{"compound": "AgAsS", "space_group": "Pnma", "system": "(1 0 1) surface, terminated by S over Ag, from the bulk band edges", "method": "HSE06", "valence band maximum below the vacuum level [eV]": 5.04}
{"compound": "zinc gallium sulfide (ZnGa₂S₄)", "space_group": "Fd3̄m", "system": "(1 1 1) surface", "method": "PBEsol", "valence band maximum below the vacuum level [eV]": 5.71}
{"compound": "Mg₆O₈Pt", "space_group": "Cmcm", "system": "(1 2 0) surface", "method": "r2SCAN", "valence band maximum below the vacuum level [eV]": 5.00}
{"compound": "BrClZr", "system": "neutral vacancy on the Zr sublattice (V_Zr) in a sheet, 36 atoms per supercell", "method": "r2SCAN", "valence band maximum below the vacuum level [eV]": 4.86}
{"compound": "Na₅O₄Y", "space_group": "Pbca", "system": "(1 1 1) surface", "method": "r2SCAN", "valence band maximum below the vacuum level [eV]": 2.43}
{"compound": "CsMn4AsS3", "space_group": "Cmcm", "system": "(010) surface", "method": "r2SCAN", "valence band maximum below the vacuum level [eV]": 5.88}
{"compound": "CuGeP₃Si", "space_group": "Cm", "system": "(0 1 0) surface, 7.5 Å thick film", "method": "LDA", "valence band maximum below the vacuum level [eV]": 5.30}
{"compound": "Ba₂N₃V", "space_group": "Cmce", "system": "(0 1 0) surface", "method": "r2SCAN", "valence band maximum below the vacuum level [eV]": 1.97}
{"compound": "weberite-type La₃O₇Ta", "system": "(0 0 1) surface, terminated by 2 O over LaTa, from the bulk band edges", "method": "r2SCAN", "valence band maximum below the vacuum level [eV]": 6.01}
{"compound": "AgCuIn₂Te₄", "space_group": "I4̄", "system": "(1 0 1) surface, terminated by Te over In, Te and In, from the bulk band edges", "method": "HSE06", "valence band maximum below the vacuum level [eV]": 5.34}
{"compound": "Ba(IO3)2", "space_group": "P-3", "system": "(01-11) surface", "method": "r2SCAN", "valence band maximum below the vacuum level [eV]": 6.77}
{"compound": "SrMgGe", "space_group": "Pnma", "system": "(100) surface, 7.8 Å film", "method": "SCAN", "valence band maximum below the vacuum level [eV]": 3.43}
{"compound": "CdCu₂S₄Si", "space_group": "Pc", "system": "(0 1 0) surface", "method": "r2SCAN", "valence band maximum below the vacuum level [eV]": 5.07}
{"compound": "CrN₃Sr₂", "space_group": "P1̄", "system": "(0 0 1) surface, terminated by N over Sr, from the bulk band edges", "method": "r2SCAN", "valence band maximum below the vacuum level [eV]": 3.27}
{"compound": "paraelectric SBT", "space_group": "I4/mmm", "system": "(1 0 1) surface, terminated by half a plane of O over Sr, from the bulk band edges", "method": "HSE06", "valence band maximum below the vacuum level [eV]": 5.62}
{"compound": "B₂BiFO₄", "space_group": "P3₂", "system": "(101̄0) surface, terminated by F (out of BiF₂) over O and Bi, from the bulk band edges", "method": "r2SCAN", "valence band maximum below the vacuum level [eV]": 7.88}
{"compound": "K2NiF4-type F₄MgRb₂", "system": "(1 1 6) surface, terminated by RbF over half a plane of F and Mg, from the bulk band edges", "method": "HSE06", "valence band maximum below the vacuum level [eV]": 8.13}
{"compound": "Bi₂In₄S₉", "space_group": "P2₁/m", "system": "(0 0 1) surface, terminated by Bi over S (out of InS₂), S, InS (out of InS₂) and In, from the bulk band edges", "method": "r2SCAN+rVV10", "valence band maximum below the vacuum level [eV]": 4.40}
{"compound": "praseodymium indate perovskite", "system": "(1 2 1) surface", "method": "r2SCAN+rVV10", "remark": "4f levels left out", "valence band maximum below the vacuum level [eV]": 6.11}
{"compound": "Ge₇SnTe₈", "space_group": "R3m", "system": "(011̄5) surface, terminated by Sn over 3 Ge, from the bulk band edges", "method": "r2SCAN+rVV10", "valence band maximum below the vacuum level [eV]": 4.35}
{"compound": "GeMoO₅", "space_group": "P2/c", "system": "(0 1 0) surface", "method": "r2SCAN+U+rVV10", "valence band maximum below the vacuum level [eV]": 8.47}
{"compound": "α-boric oxide", "space_group": "P3₁21", "system": "(101̄1) surface", "method": "r2SCAN", "valence band maximum below the vacuum level [eV]": 8.48}
{"compound": "BaMo₂O₁₄P₄", "space_group": "C2/c", "system": "(0 1 0) surface, terminated by 2 O (out of 6 O) over half a plane of Ba, 2 P, 4 O (out of 6 O) and 2 O, from the bulk band edges", "method": "HSE06", "valence band maximum below the vacuum level [eV]": 5.21}
{"compound": "SiTe2", "space_group": "Ibam", "system": "(110) surface", "method": "r2SCAN", "valence band maximum below the vacuum level [eV]": 5.24}